1. gamma-TiAl: DFT-PBE volume of the unit cell (2 atoms) 32.47 Å³
2. CoNi3Si8 (space group C2/m): DFT (LDA) volume of the unit cell (24 atoms) 302.2 Å³
3. tetragonal InGaSbAs (space group P4/nmm): r²SCAN+SOC volume of the unit cell (8 atoms) 191.3 Å³
4. trigonal Ga4N3As (space group P3m1): DFT-r2SCAN volume of the unit cell 110.2 Å³, number of formula units Z 1, volume per atom 13.78 Å³
5. monoclinic Ca2RuSbO6 (space group P2_1/c): DFT-r2SCAN volume of the unit cell 236.6 Å³, number of atoms in the cell 20, volume per atom 11.83 Å³
6. orthorhombic Sc3S2N (space group Immm): DFT-PBEsol volume of the unit cell 181.5 Å³, number of atoms in the cell 12
7. gamma-CuBr: r²SCAN+D3 volume of the unit cell (Z = 4) 177.2 Å³
8. La2CuO4 (space group Cmce): r²SCAN+U volume of the unit cell 383.3 Å³, number of atoms in the cell 28, volume per atom 13.69 Å³
9. orthorhombic Ta4CuAu2 (space group Cmmm): EAM (force field) volume of the unit cell (Z = 2) 246.9 Å³
10. tetragonal ZnIn2Se4 (space group P-42m): DFT-HSE06 volume of the unit cell (Z = 1) 193.1 Å³
11. tetragonal CeScSb (space group I4/mmm): DFT-PBEsol volume of the unit cell 315.1 Å³, number of formula units Z 4
12. tetragonal RbSrH2F (space group P4/mmm): DFT-PBEsol volume of the unit cell (Z = 1) 106.1 Å³, volume per atom 21.23 Å³